DFT results

Crystal & Theory & Remark & Work of separation [J/m²] \\
\hline
monoclinic CuAl(11-2)/cubic BaF2(110) junction & r²SCAN+rVV10 & this method failed a lab check: work of separation & 0.97 \\